formula & space group & functional & result \\
\hline
Cu5Al3 & P-6m2, hexagonal & SevenNet-l3i5 (machine-learned potential) & conventional cell volume (8 atoms) 109.4 Å³ \\
Cd6SeS5 & P-62m & LDA & conventional cell volume 237.2 Å³; number of formula units Z 1 \\